Calculated properties

half-Heusler LuPtBi [No. 216] was studied in rev-vdW-DF2, where its mean atomic volume equals 24 Å³ per atom.
As_S in a sheet of YZnPS (1/8 substitution) was studied in r2SCAN (remark: doubtful), where its valence band maximum below the vacuum level equals 6.1 eV.
In₂SeS [No. 129] (superlattice with 4/4 periodicity) was studied in HSE06, where its mean atomic volume equals 24 Å³ per atom.
Within r2SCAN shifted to the HSE06 gap, Na₂Cr₂AsSe₆ [No. 12] is found to have a n∞ of 3.12, a high-frequency relative permittivity of 9.72, a refractive index at a wavelength of 589 nm of 3.57, a Δn (long-wavelength limit) of 0.587, a Δn at 589 nm of 0.912 and a direct optical absorption onset E_onset at 1 μm⁻¹ of 1.03 eV.
SbAs [No. 12] was studied in r2SCAN+rVV10, where its ρ equals 5.97 g cm⁻³, its formation energy ΔEcp relative to the most competing phases equals 28 meV atom⁻¹, its crystal binding energy relative to isolated atoms equals 2.91 eV atom⁻¹ and its N(EF) equals 0.05 per eV per atom. Measurements on SbAs (allemontite, R-3m) find a density of 6.15 g/cm³.
Within PET-OMAD-S (machine-learned potential), pyrite-type SnN₂ is found to have a polycrystalline longitudinal sound velocity of 7.236 km/s, a transverse sound velocity vt of the polycrystalline aggregate of 4.427 km/s and a Debye characteristic temperature from elastic data of 655.8 K.
Within r2SCAN+rVV10, I4/mmm TiAl3(112) on P63mc GaN(11-20) (remark: this method failed a lab check: work of separation) is found to have a separation work of 2.68 J/m².
Within optB88-vdW, RhCuAl2 [Fm-3m] is found to have a near-Fermi-level density of states (DOS, window half-width ≈ 0.2 eV) of 0.354 states/eV per atom and an average vF of 8.580 10⁵ m/s.
Within r2SCAN, PtTl₂ [No. 140] is found to have an incompressibility of 75 GPa.
the AlGaSb₂(001)/NiSi₂ interface was studied in r2SCAN, where its areal energy density of the interface equals 0.847 J/m².
Within r2SCAN, SrAu₂In [No. 194] is found to have a mean Bader basin volume V_Bader of Sr of 19.1 Å3, a mean Bader basin volume V_Bader of Au of 28.3 Å3 and a mean Bader basin volume V_Bader of In of 23.5 Å3.
A neutral P vacancy in zinc-blende AlP [F-43m] (P-rich) was studied in r2SCAN, where its E_f (unrelaxed) equals 5.08 eV and its total moment difference (final − initial) equals 1 Bohr magnetons.